First-principles data

## MgSnN2(110) surface in I-42d, film thickness 8.5 Å
MS1 results
remark: doubtful: it includes the strain energy of another functional's geometry
surface energy: 1.71 J/m²

## MgCu4In in F-43m, (311) surface
r2SCAN meta-GGA results
surface energy: 1.38 J/m²

## AgZnInTe3(100) surface in Cm
r2SCAN meta-GGA results
remark: may be polar
surface energy: 0.36 J/m²

## Cd3AsCl3 in Pnma, (110) surface
r²SCAN+rVV10 results
surface energy: 0.44 J/m²

## GdNbO3(221) surface in Pca2_1
r2SCAN meta-GGA results
remark: may be polar
surface energy: 1.64 J/m²

## BS(01-18) surface in R3m
r²SCAN+rVV10 results
remark: may be polar
surface energy: 1.01 J/m²

## CaNi3Al2 in P6/mmm, (10-10) surface, no spin
r²SCAN+rVV10 results
surface energy: 1.80 J/m²

## WO3 in I-42d, (110) surface
r²SCAN+U results
surface energy: 0.67 J/m²

## Mg2CuIn8(001) surface in P4/mmm
r2SCAN meta-GGA results
surface energy: 0.44 J/m²

## AlWO4 in P21/c, (111) surface
r²SCAN+U results
surface energy: 1.37 J/m²

## TbTiO3F(100) surface in C2/m
r2SCAN meta-GGA results
surface energy: 0.68 J/m²

## Ni4SiP7 in R3, (10-11) surface, no spin
r2SCAN meta-GGA results
surface energy: 1.09 J/m²

## UTe4Br5(010) surface in P-1, Br-terminated, with Br, Br and Br beneath
r²SCAN+rVV10 results
surface energy: 0.14 J/m²

## InTeSe3(001) surface in P2_1/m, Se-terminated, with Te beneath
r²SCAN+rVV10 results
surface energy: 0.31 J/m²

## Ca3ZrPd4(110) surface in P4/mmm, film thickness 12.0 Å
HSE06 hybrid DFT results
remark: doubtful: it includes the strain energy of another functional's geometry
surface energy: 0.83 J/m²

## Mg2GaSbN4(001) surface in Pmn2_1
r2SCAN meta-GGA results
remark: may be polar
surface energy: 1.51 J/m²

## zinc-blende ZnPo(211) surface
r²SCAN+rVV10 results
surface energy: 0.49 J/m²

## βII-Li2ZnSiO4(120) surface
r²SCAN+U results
surface energy: 0.78 J/m²

## scheelite-type RbReO4(101) surface
r²SCAN+rVV10 results
surface energy: 0.29 J/m²

## Na3NbSe4(001) surface in I-43m, film thickness 11.0 Å
AM05 results
remark: doubtful: it includes the strain energy of another functional's geometry
surface energy: 0.19 J/m²

## Mn3GeAs2(10-11) surface in P6_3/mmc
r2SCAN meta-GGA results
surface energy: 1.14 J/m²

## GaGeSe(11-22) surface in P6_3mc
r²SCAN+D4 results
surface energy: 0.84 J/m²

## Sc3Rh2Pt(110) surface in P4/mmm, film thickness 9.1 Å
GGA-PBEsol results
surface energy: 1.61 J/m²

## KTl2ScF6(210) surface in Fm-3m
r2SCAN meta-GGA results
remark: perhaps lowered by a distortion
surface energy: 0.24 J/m²